Ni15Ti4O24 (P-3m1)
functional: DFT (r2SCAN)
mass density: 5.65 g/cm³
energy above the lowest-energy combination of other phases: -5 meV/atom
cohesive energy (E_coh): 5.42 eV per atom

YbCo6Ge6 (#191)
functional: DFT (r2SCAN)
mass density: 9.18 g/cm³

amorphous Ge50Si20Se30
functional: r²SCAN+rVV10
remark: a learned potential made the glass
ρ: 4.47 g/cm³

LaWN3 (#161)
functional: r²SCAN+D4
mass density: 9.43 g/cm³
energy above the lowest-energy combination of other phases: -110 meV/atom

VCuSi2 (#5)
functional: DFT (r2SCAN)
mass density: 5.72 g/cm³
energy above the lowest-energy combination of other phases: 168 meV/atom
cohesive energy (E_coh): 4.66 eV per atom
electronic density of states at the Fermi level N(EF): 0.44 per eV per atom

Sn2OIF (#66)
functional: MS2
mass density: 5.97 g/cm³

PbLa24Ti11O60 (#6)
functional: DFT (r2SCAN)
mass density: 5.56 g/cm³
energy above the lowest-energy combination of other phases: 6 meV/atom
cohesive energy (E_coh): 6.92 eV per atom

Ba3(O2)7 (C2/m)
functional: r²SCAN+rVV10
mass density: 3.79 g/cm³
energy above the lowest-energy combination of other phases: 30 meV/atom
cohesive energy (E_coh): 3.89 eV per atom